Simulation summary

Within LDA, CaZnGa2Si in Imm2 (remark: doubtful: it includes the strain energy of another functional's geometry) is found to have a formation energy of -0.35 eV/atom. O vacancy in Ca3Ti2O7 in Cmc21 (site 4a at 0 0.32 0.55) was studied in DD-RSH-CAM (remark: further charges may be stable), where its transition level above valence band (+2/+1) equals 5.28 eV, its transition level below conduction band (+2/+1) equals 0.01 eV, its transition level above valence band (+1/0) equals 5.29 eV and its transition level below conduction band (+1/0) equals 0.00 eV. Within r2SCAN, the 119Sn Mössbauer spectrum of SrInSn2 in P4/mmm is found to have an isomer shift against CaSnO3 or SnO2 (Sn) of 2.36 mm/s, a quadrupole splitting (Sn) of 0.46 mm/s, a field gradient Vzz (Sn) of -5.57 ×10²¹ V/m² and a field gradient's asymmetry (Sn) of 0.00. Rb3PaPu3Se8 in R-3m was studied in r2SCAN+rVV10, where its volume equals 33.6 Å³/atom. ScO in R-3m was studied in r2SCAN, where its field gradient Vzz (O) equals -1.93 ×10²¹ V/m², its field gradient's asymmetry (O) equals 0.00, its quadrupole coupling size (O) equals 1.20 MHz and its highest NQR line (O) equals 0.359 MHz. amorphous Al0.8Hf0.2O1.6 on 4H-SiC was studied in r2SCAN with hybrid band edges (remark: a learned potential made the glass), where its hole barrier equals 2.717 eV. C12H16CdN2O8 in C2/m was studied in r2SCAN+rVV10, where its energy above hull equals 139 meV/atom, its cohesive energy equals 4.75 eV/atom and its density equals 1.96 g/cm³. Sr2AgAu3As4 in P-4m2 was studied in r2SCAN, where its mean interband ε2 from 800 to 2500 nm equals 18. Within r2SCAN, Ti5In2C3 in R-3m is found to have an interband ε2 (3 eV) of 15 and an interband ε2 (5 eV) of 11. chalcopyrite CuGaTe2 in I-42d was studied in HISS+SOC, where its lowest optical phonon at the zone centre (negative if imaginary) equals 60.84 cm⁻¹. Within r2SCAN, La2MgFe2 in Cmmm is found to have a magnetisation of 0.38 T and a spin polarisation at Fermi level of -12 %. PbMn(SeO4)2 in R32 was studied in HSE06, where its sizes of the largest moments within atomic spheres (Mn) equals 4.33 μB.